Calculated properties

At the r2SCAN+rVV10 level, La4InCl5 (space group C2/m) shows a net spin moment of 0.00 μ_B/atom. At the r2SCAN shifted to the HSE06 gap level, InHfIrO6 (space group P42nm) shows a theoretical energy difference ΔE (absorption onset minus band gap) of 0.06 eV, a photon energy at which the direct absorption coefficient reaches 10 μm⁻¹ of 2.24 eV, an α_dir(589 nm) of 4.2 per μm and an ideal solar cell efficiency for a 0.5 μm thick absorber with direct absorption only of 24.8 %. According to PBE+D3, griceite (lithium fluoride) has a TO phonon frequency at Γ of 309 1/cm. When it is measured, the zone-centre TO phonon is 308 cm⁻¹ (rock-salt). According to r2SCAN+rVV10, monoclinic C8H12N2O4S2Zn (space group P21) has a B/G of 2.16, a longitudinal acoustic velocity of 3.98 km s⁻¹, a shear-wave speed cs of 2.13 km s⁻¹, a vm of 2.38 km s⁻¹, a Debye temperature of 335 K and a theoretical minimum κL of 1.0 W/(m·K). At the r2SCAN+U level, monoclinic strontium iron niobate (Sr2FeNbO6) (space group P21/c) (at 300 K) shows a phonon frequency below which 50% of the heat is carried of 101 1/cm and a phonon frequency below which 90% of the heat is carried of 323 1/cm. At the r2SCAN level, tetragonal MnV4Co2Pd (space group I4/mmm) (remark: doubtful) shows a lowest Γ-point phonon frequency excluding acoustic modes (imaginary reported as negative) of 18.56 1/cm. According to r2SCAN+rVV10, I4mm Pb2ZrTiO6(100) [perovskite (110)]/Cmcm Sr2Ta2O7(010) has a shortest nearest-neighbor distance across the interface of 2.38 Å. According to r2SCAN, monoclinic La8Ag2Ga (space group C2/m) has an E_form of -0.22 eV per atom. According to SevenNet-0+D3(BJ) (machine-learned potential), orthorhombic carbon diselenide (CSe2) (space group Pnma) (remark: doubtful: it relaxed to a cell whose proportions differ from the given one's by over 8%) has a volume per atom of 30.1 Å3/atom. At the r2SCAN+rVV10 level, orthorhombic La2YTe4 (space group Imma) shows a N(EF) with SOC of 0.34 per eV per atom. According to r2SCAN+rVV10, β-gallium monosulfide (space group P63/mmc) (at 600 K) has a lattice thermal conductivity along the a axis of 18 W/(m·K), a LTC along the b-axis of 18 W/(m·K) and a lattice thermal conductivity along the c axis of 1.4 W/(m·K). According to r2SCAN+U, NiPtIrO6 (space group P-31c) has an EFG asymmetry parameter η at the Ni site of 0.00, an EFG Vzz (O) of -9.75 ×10²¹ V/m² and an EFG asymmetry parameter η at the O site of 0.41.